Calculated properties

r2SCAN meta-GGA predicts that CaInB3O7 (No. 35) has a net magnetic moment of 0.00 μB per formula unit.
HSE06+D3 predicts that KGeAs (No. 160) has a net magnetic moment of 0.00 μB per formula unit.
r²SCAN+U gives Pr2CoTiO6 (P21/c) (remark: 4f moments left out) a total magnetic moment of 0.00 μB per formula unit.
r²SCAN+rVV10 gives UZrO4Cl2 (No. 38) a net magnetic moment per f.u. of 0.00 μ_B.
r2SCAN meta-GGA gives Cs2SiAs2 (No. 72) a total magnetic moment per formula unit of 0.00 μB.
r2SCAN meta-GGA gives LiSn (No. 10) a total magnetic moment per formula unit of 0.00 μB.
r2SCAN meta-GGA gives paramelaconite (Cu4O3) a magnetic moment of 0.00 μB per formula unit.
r2SCAN meta-GGA predicts that ThNi2Al3 (No. 191) has a net moment per formula unit of 0.00 μB.
r2SCAN meta-GGA predicts that Re2B3 (No. 164) has a total magnetic moment per formula unit of 0.00 μB.
DFT (PBEsol) gives YTiNb26V26C54 (No. 164) a magnetic moment of 0.00 μB per formula unit.
r2SCAN meta-GGA predicts that EuZn5 (No. 191) has a total spin moment of 0.00 μB/formula unit.
r2SCAN meta-GGA gives NaAl(TeO3)F2 (No. 14) a total magnetic moment of 0.00 μB per formula unit.
r2SCAN meta-GGA gives cubic double perovskite barium yttrium niobate a net moment of 0.00 μB/formula unit.
DFT (PBEsol) predicts that Ce2PtRh5B2 (No. 139) (remark: another spin order may be lower) has a magnetic moment of 0.97 μB per formula unit.
DFT (PBEsol) gives Ba2SrMnSO5 (No. 107) (remark: another spin order may be lower) a total magnetic moment per formula unit of 1.0 μB.
r2SCAN meta-GGA gives Mg(N3)2 (magnesium diazide) (No. 118) a net magnetic moment of 0.00 μB/formula unit.